{"compound": "cubic K₂TaBr₆", "space_group": "Fm3̄m, No. 225", "method": "r²SCAN", "volume of the conventional unit cell [Å³]": 1149, "number of atoms in the cell": 36}
{"compound": "Y2Sc2InN5", "space_group": "C2/m", "method": "PET-OMat-S+D3(BJ) (machine-learned potential)", "unit cell volume (20 atoms) [Å³]": 256.0, "volume per atom [Å³]": 12.80}
{"compound": "trigonal RbYTeS", "space_group": "P3̄m1, No. 164", "method": "r2SCAN+rVV10", "volume of the conventional unit cell [Å³]": 252.2, "number of atoms in the cell": 8, "volume per atom [Å³]": 31.53}
{"compound": "W4Se5S3", "space_group": "Cm", "method": "PET-OMAD-S+D3(BJ) (machine-learned potential)", "unit-cell volume [Å³]": 432.4, "number of atoms in the cell": 24}
{"compound": "ZrTi2Ni2Pd2As4", "space_group": "Pm", "method": "r²SCAN", "unit cell volume [Å³]": 176.9, "number of atoms in the cell": 11}
{"compound": "tetragonal LaIr₂Ge₂", "space_group": "P4/nmm, No. 129", "method": "r²SCAN", "unit cell volume (10 atoms) [Å³]": 187.0}
{"compound": "monoclinic FeAuSb₄", "space_group": "P2/m, No. 10", "method": "r²SCAN", "cell volume V (6 atoms) [Å³]": 137.6, "volume per atom [Å³]": 22.93}
{"compound": "triclinic InGa₃Al₂P₂As₄", "space_group": "P1, No. 1", "method": "GFN1-xTB (tight binding)", "cell volume V (Z = 1) [Å³]": 275.9}
{"compound": "orthorhombic V₁₁Co", "space_group": "Immm, No. 71", "method": "PET-OMat-S (machine-learned potential)", "unit cell volume (24 atoms) [Å³]": 314.4, "volume per atom [Å³]": 13.10}
{"compound": "CuAu-ordered InGaP₂", "method": "PBEsol", "cell volume [Å³]": 90.32, "number of atoms in the cell": 4}
{"compound": "tetragonal LaFeSi₃", "space_group": "I4mm, No. 107", "method": "PBEsol", "unit-cell volume (10 atoms) [Å³]": 166.7}
{"compound": "tetragonal TbPtNiSi₂", "space_group": "P4/nmm, No. 129", "method": "PBE", "unit cell volume (Z = 2) [Å³]": 159.1}
{"compound": "tetragonal Sc₃Mg₂Hf₂Al₁₃", "space_group": "P4/mmm, No. 123", "method": "r²SCAN", "unit-cell volume [Å³]": 350.6, "number of atoms in the cell": 20}
{"compound": "orthorhombic Mg₃PdAu₅Zn₃", "space_group": "Imm2, No. 44", "method": "HSE06", "volume of the conventional unit cell (24 atoms) [Å³]": 393.4}
{"compound": "cubic Cs₂ThCl₆", "space_group": "Fm3̄m, No. 225", "method": "PBE", "unit-cell volume (36 atoms) [Å³]": 1372}
{"compound": "hexagonal KCdP", "space_group": "P6̄m2, No. 187", "method": "LDA", "cell volume V (Z = 1) [Å³]": 77.71}
{"compound": "HgS", "space_group": "Pmmn", "method": "PET-OMat-S (machine-learned potential)", "volume of the unit cell [Å³]": 356.9, "number of formula units Z": 6, "volume per atom [Å³]": 29.74}
{"compound": "PbSb2O6-type calcium metaantimonate", "space_group": "P3̄1m, No. 162", "method": "PBEsol", "volume of the unit cell [Å³]": 121.1, "number of atoms in the cell": 9}
{"compound": "orthorhombic Cu₂HgGeSe₂Te₂", "space_group": "Fmm2, No. 42", "method": "HSE06", "volume of the conventional unit cell (Z = 4) [Å³]": 836.4}
{"compound": "rhombohedral KHfTe₂", "space_group": "R3m, No. 160", "method": "r²SCAN", "volume of the conventional unit cell (hexagonal axes) [Å³]": 373.8, "number of formula units Z": 3}
{"compound": "orthorhombic Ba₂HfTiSe₆", "space_group": "Pmm2, No. 25", "method": "PET-MAD-S 1.6 (machine-learned potential)", "conventional cell volume [Å³]": 273.2, "number of atoms in the cell": 10}
{"compound": "NaLiTe2", "space_group": "P63/mmc", "method": "PBE", "volume of the conventional unit cell (8 atoms) [Å³]": 237.8, "volume per atom [Å³]": 29.72}
{"compound": "tetragonal Mg₄Mn₄Sn₃Ge", "space_group": "I4mm, No. 107", "method": "r²SCAN", "unit cell volume [Å³]": 489.3, "number of formula units Z": 2}
{"compound": "Ba2ZrS4", "space_group": "Pnma", "method": "r2SCAN+rVV10", "volume of the conventional unit cell (28 atoms) [Å³]": 826.6}
{"compound": "trigonal Ru₂CuAl₆", "space_group": "P3̄m1, No. 164", "method": "HSE06", "unit cell volume (Z = 1) [Å³]": 146.8}
{"compound": "monoclinic HfWV₂Si₄", "space_group": "Pm, No. 6", "method": "PET-OMat-S (machine-learned potential)", "volume of the conventional unit cell [Å³]": 116.0, "number of atoms in the cell": 8}
{"compound": "rhombohedral ScInSe₂", "space_group": "R3̄m, No. 166", "method": "r²SCAN", "unit cell volume (hexagonal axes) [Å³]": 306.8, "number of atoms in the cell": 12}
{"compound": "SnS2", "space_group": "R-3m", "method": "HSE06+D3", "cell volume V (hexagonal axes, Z = 9) [Å³]": 633.0}
{"compound": "orthorhombic CsRbAl₂BrCl₅", "space_group": "Imm2, No. 44", "method": "PBEsol", "volume of the conventional unit cell [Å³]": 564.4, "number of formula units Z": 2}
{"compound": "hexagonal ScSbSe₂Te₂", "space_group": "P6̄m2, No. 187", "method": "rev-vdW-DF2", "cell volume (6 atoms) [Å³]": 171.6}
{"compound": "monoclinic Na₂HfO₃ (sodium hafnate)", "space_group": "C2/m, No. 12", "method": "HSE06", "conventional cell volume [Å³]": 296.4, "number of atoms in the cell": 24, "volume per atom [Å³]": 12.35}
{"compound": "tetragonal CsZn₄BiAs₂", "space_group": "P4/mmm, No. 123", "method": "optB88-vdW", "unit cell volume [Å³]": 206.6, "number of atoms in the cell": 8, "volume per atom [Å³]": 25.82}